Computed values

At the DFT-r2SCAN level, Na3MnCr3Se8 (R-3m) shows a Curie temperature of 78 K, a mean field temperature of 275 K, a Curie Weiss temperature of 271 K, a magnon bandwidth of 100 meV, a spin wave stiffness of 19 meV Å² and an exchange stiffness of 0.27 pJ/m.